compound  symmetry  method  result
V6GaAs  #200  r²SCAN  Curie Weiss temperature 12 K
Th2AuSi3  #187  r²SCAN  resistivity times mean free path along worst axis 44.4 ×10⁻¹⁶ Ω m²
Ba2InGaO5  #46  GGA-PBEsol  volume 16 Å³ per atom
CrPt9Al2  #123  r²SCAN  resistivity times mean free path along worst axis 20.3 ×10⁻¹⁶ Ω m²